DFT results

## SrZn2CdGa (space group I4mm)
HSEsol results
density of electronic states g(E) within roughly 0.2 eV on either side of the Fermi level: 0.350 states/eV per atom

## NaZnBi (space group P4/nmm, #129)
GGA-PBEsol results
density of electronic states g(E) within roughly 0.2 eV on either side of the Fermi level: 0.161 states/eV per atom